Simulation summary

Q: What does r2SCAN+rVV10 give for Cu₂MgGeTe₄ (space group #31)?
A: The magnetization M is 0.00 μ_B/atom.

Task: estimate the r2SCAN+D4 result for stibnite Sb2S3 (space group Pnma).
Answer: magnetization M 0.00 μ_B/atom

Q: What does r2SCAN+U give for Li₃Mn₂OsO₆ (space group #12)?
A: The magnetization M is 0.58 μ_B/atom.

Q: What does vdW-DF3-opt2 give for CsAcF₄ (space group #166)?
A: The magnetization M is 0.00 μ_B/atom.

Q: What does r2SCAN give for Ra₂GaPN₄ (space group #82)?
A: The magnetization M is 0.00 μ_B/atom.

Task: estimate the r2SCAN result for ScMgRu₂ (space group #225).
Answer: magnetization M 0.00 μ_B/atom

Task: estimate the r2SCAN result for RhIrPt (space group #62).
Answer: magnetization M 0.00 μ_B/atom

Q: What does PBE give for LaAuO₃ (space group #57)?
A: The magnetization M is 0.00 μ_B/atom.

Q: What does r2SCAN give for GdMgPd (space group #189)?
A: The magnetization M is 2.54 μ_B/atom.

Task: estimate the r2SCAN+D4 result for C₂N₂S₂ (space group #5).
Answer: magnetization M 0.00 μ_B/atom

Q: What does r2SCAN+rVV10 give for tr6-CaGe₂?
A: The magnetization M is 0.00 μ_B/atom.

Q: What does r2SCAN+rVV10 give for Ca₂SbSI₅ (space group #12)?
A: The magnetization M is 0.00 μ_B/atom.